{"compound": "Ge3AsTe4", "space_group": "Imm2", "method": "r2SCAN+rVV10", "free-carrier plasma energy without interband screening [eV]": 4.73, "minimum unscreened plasma energy over polarizations [eV]": 4.53, "lowest plasmon energy ħω_pl [eV]": 5.80, "plasmonic figure of merit −ε′/ε″ at 633 nm": 0.70, "solar energy absorption of an opaque layer [%]": 23, "visible light transmittance of a 10 nm film [%]": 11}
{"compound": "Cu12Al3Si", "space_group": "P4/mmm", "method": "r²SCAN", "free-carrier plasma energy without interband screening [eV]": 7.77, "minimum unscreened plasma energy over polarizations [eV]": 7.39, "lowest plasmon energy ħω_pl [eV]": 18.01, "plasmonic figure of merit −ε′/ε″ at 633 nm": 1.4, "solar energy absorption of an opaque layer [%]": 24, "visible light transmittance of a 10 nm film [%]": 44}
{"compound": "Ca2Ag4In3", "space_group": "Cmce", "method": "r²SCAN", "free-carrier plasma energy without interband screening [eV]": 4.68, "minimum unscreened plasma energy over polarizations [eV]": 4.58, "lowest plasmon energy ħω_pl [eV]": 10.34, "plasmonic figure of merit −ε′/ε″ at 633 nm": 1.2, "solar energy absorption of an opaque layer [%]": 25, "visible light transmittance of a 10 nm film [%]": 34}
{"compound": "Bi2Ir2O7", "space_group": "Fd-3m", "method": "r²SCAN", "free-carrier plasma energy without interband screening [eV]": 2.72, "solar energy absorption of an opaque layer [%]": 70, "visible light transmittance of a 10 nm film [%]": 87, "mean interband ε″ (800–2500 nm)": 7.6}
{"compound": "ZnAlB", "space_group": "P3m1, No. 156", "method": "r²SCAN", "free-carrier plasma energy without interband screening [eV]": 6.70, "minimum unscreened plasma energy over polarizations [eV]": 5.08, "lowest plasmon energy ħω_pl [eV]": 5.71, "plasmonic figure of merit −ε′/ε″ at 633 nm": 0.57, "solar energy absorption of an opaque layer [%]": 25, "visible light transmittance of a 10 nm film [%]": 13}
{"compound": "LaMn₂C₂", "space_group": "I4/mmm, No. 139", "method": "r²SCAN", "free-carrier plasma energy without interband screening [eV]": 3.74, "minimum unscreened plasma energy over polarizations [eV]": 3.13, "lowest plasmon energy ħω_pl [eV]": 11.88, "plasmonic figure of merit −ε′/ε″ at 633 nm": 0.12, "solar energy absorption of an opaque layer [%]": 48, "visible light transmittance of a 10 nm film [%]": 34}
{"compound": "Ba₁₀Bi₄O₃", "space_group": "I4/mmm, No. 139", "method": "r2SCAN+rVV10", "free-carrier plasma energy without interband screening [eV]": 2.04, "minimum unscreened plasma energy over polarizations [eV]": 1.00, "lowest plasmon energy ħω_pl [eV]": 7.50, "solar energy absorption of an opaque layer [%]": 68, "visible light transmittance of a 10 nm film [%]": 50, "bandwidth of hyperbolic dispersion [eV]": 0.00}
{"compound": "V₈Mo₄Cr", "space_group": "C2/m, No. 12", "method": "r²SCAN", "free-carrier plasma energy without interband screening [eV]": 4.77, "minimum unscreened plasma energy over polarizations [eV]": 4.37, "lowest plasmon energy ħω_pl [eV]": 10.88, "plasmonic figure of merit −ε′/ε″ at 633 nm": 0.05, "solar energy absorption of an opaque layer [%]": 33, "visible light transmittance of a 10 nm film [%]": 15}
{"compound": "WRh2Ir", "space_group": "Amm2", "method": "r²SCAN", "free-carrier plasma energy without interband screening [eV]": 4.36, "minimum unscreened plasma energy over polarizations [eV]": 4.16, "solar energy absorption of an opaque layer [%]": 38, "visible light transmittance of a 10 nm film [%]": 8, "bandwidth of hyperbolic dispersion [eV]": 0.00, "mean interband ε″ (800–2500 nm)": 39}
{"compound": "Ca₂Ru₂Al", "space_group": "Immm, No. 71", "method": "r²SCAN", "free-carrier plasma energy without interband screening [eV]": 4.70, "minimum unscreened plasma energy over polarizations [eV]": 2.12, "lowest plasmon energy ħω_pl [eV]": 7.89, "plasmonic figure of merit −ε′/ε″ at 633 nm": 0.13, "solar energy absorption of an opaque layer [%]": 44, "visible light transmittance of a 10 nm film [%]": 29}
{"compound": "Mg₅Pt₆Ga", "space_group": "Immm, No. 71", "method": "r²SCAN", "free-carrier plasma energy without interband screening [eV]": 6.49, "minimum unscreened plasma energy over polarizations [eV]": 5.29, "lowest plasmon energy ħω_pl [eV]": 17.02, "plasmonic figure of merit −ε′/ε″ at 633 nm": 0.44, "solar energy absorption of an opaque layer [%]": 33, "visible light transmittance of a 10 nm film [%]": 28}
{"compound": "Pt₂NiSi", "space_group": "Fmmm, No. 69", "method": "r²SCAN", "free-carrier plasma energy without interband screening [eV]": 2.51, "minimum unscreened plasma energy over polarizations [eV]": 2.23, "lowest plasmon energy ħω_pl [eV]": 18.62, "solar energy absorption of an opaque layer [%]": 42, "visible light transmittance of a 10 nm film [%]": 18, "bandwidth of hyperbolic dispersion [eV]": 0.00}
{"compound": "Zr₃CTe₃", "space_group": "P2₁/m, No. 11", "method": "r²SCAN", "free-carrier plasma energy without interband screening [eV]": 2.04, "minimum unscreened plasma energy over polarizations [eV]": 0.55, "lowest plasmon energy ħω_pl [eV]": 17.90, "solar energy absorption of an opaque layer [%]": 56, "visible light transmittance of a 10 nm film [%]": 35, "bandwidth of hyperbolic dispersion [eV]": 0.00}
{"compound": "ScPd₆Si₄", "space_group": "P6̄m2, No. 187", "method": "r²SCAN", "free-carrier plasma energy without interband screening [eV]": 2.96, "minimum unscreened plasma energy over polarizations [eV]": 2.79, "lowest plasmon energy ħω_pl [eV]": 18.29, "solar energy absorption of an opaque layer [%]": 47, "visible light transmittance of a 10 nm film [%]": 27, "bandwidth of hyperbolic dispersion [eV]": 0.00}
{"compound": "CrRuRh2", "space_group": "I4/mmm", "method": "r²SCAN", "free-carrier plasma energy without interband screening [eV]": 5.38, "minimum unscreened plasma energy over polarizations [eV]": 4.12, "lowest plasmon energy ħω_pl [eV]": 9.41, "plasmonic figure of merit −ε′/ε″ at 633 nm": 0.48, "solar energy absorption of an opaque layer [%]": 27, "visible light transmittance of a 10 nm film [%]": 9}
{"compound": "BaLaPdSe₃", "space_group": "Cmcm, No. 63", "method": "r2SCAN+rVV10", "free-carrier plasma energy without interband screening [eV]": 1.79, "minimum unscreened plasma energy over polarizations [eV]": 1.24, "lowest plasmon energy ħω_pl [eV]": 1.19, "width Δ(ħω) of the transparency band above the plasmon [eV]": 0.00, "solar energy absorption of an opaque layer [%]": 74, "visible light transmittance of a 10 nm film [%]": 77}
{"compound": "Ba₄Pd₃Au", "space_group": "Pmm2, No. 25", "method": "r²SCAN", "free-carrier plasma energy without interband screening [eV]": 2.79, "minimum unscreened plasma energy over polarizations [eV]": 2.55, "lowest plasmon energy ħω_pl [eV]": 8.02, "solar energy absorption of an opaque layer [%]": 55, "visible light transmittance of a 10 nm film [%]": 38, "bandwidth of hyperbolic dispersion [eV]": 0.00}
{"compound": "Ca₂YPt", "space_group": "P4mm, No. 99", "method": "r²SCAN", "free-carrier plasma energy without interband screening [eV]": 3.65, "minimum unscreened plasma energy over polarizations [eV]": 3.54, "lowest plasmon energy ħω_pl [eV]": 9.97, "plasmonic figure of merit −ε′/ε″ at 633 nm": 1.0, "solar energy absorption of an opaque layer [%]": 36, "visible light transmittance of a 10 nm film [%]": 49}
{"compound": "SrRhZnGa", "space_group": "R3m, No. 160", "method": "r²SCAN", "free-carrier plasma energy without interband screening [eV]": 5.02, "minimum unscreened plasma energy over polarizations [eV]": 2.54, "lowest plasmon energy ħω_pl [eV]": 12.00, "plasmonic figure of merit −ε′/ε″ at 633 nm": 0.56, "solar energy absorption of an opaque layer [%]": 39, "visible light transmittance of a 10 nm film [%]": 44}
{"compound": "Ca₄PtIn", "space_group": "C2/c, No. 15", "method": "r²SCAN", "free-carrier plasma energy without interband screening [eV]": 2.47, "minimum unscreened plasma energy over polarizations [eV]": 2.20, "lowest plasmon energy ħω_pl [eV]": 9.90, "plasmonic figure of merit −ε′/ε″ at 633 nm": 0.70, "solar energy absorption of an opaque layer [%]": 38, "visible light transmittance of a 10 nm film [%]": 41}
{"compound": "Mg₂ZrPt₃", "space_group": "P3̄m1, No. 164", "method": "r²SCAN", "free-carrier plasma energy without interband screening [eV]": 5.46, "lowest plasmon energy ħω_pl [eV]": 12.88, "plasmonic figure of merit −ε′/ε″ at 633 nm": 0.96, "solar energy absorption of an opaque layer [%]": 31, "visible light transmittance of a 10 nm film [%]": 43, "bandwidth of hyperbolic dispersion [eV]": 0.00}
{"compound": "TmCuSi", "space_group": "P6₃/mmc, No. 194", "method": "r²SCAN", "free-carrier plasma energy without interband screening [eV]": 3.09, "minimum unscreened plasma energy over polarizations [eV]": 2.35, "lowest plasmon energy ħω_pl [eV]": 15.86, "plasmonic figure of merit −ε′/ε″ at 633 nm": 0.52, "solar energy absorption of an opaque layer [%]": 44, "visible light transmittance of a 10 nm film [%]": 38}
{"compound": "Mn₂NiSi", "space_group": "I4̄m2, No. 119", "method": "r²SCAN", "free-carrier plasma energy without interband screening [eV]": 2.92, "minimum unscreened plasma energy over polarizations [eV]": 2.77, "lowest plasmon energy ħω_pl [eV]": 18.48, "solar energy absorption of an opaque layer [%]": 46, "visible light transmittance of a 10 nm film [%]": 22, "bandwidth of hyperbolic dispersion [eV]": 0.00}
{"compound": "YZrAg₆", "space_group": "Pmm2, No. 25", "method": "r²SCAN", "free-carrier plasma energy without interband screening [eV]": 3.72, "minimum unscreened plasma energy over polarizations [eV]": 3.11, "lowest plasmon energy ħω_pl [eV]": 10.27, "plasmonic figure of merit −ε′/ε″ at 633 nm": 0.09, "solar energy absorption of an opaque layer [%]": 42, "visible light transmittance of a 10 nm film [%]": 33}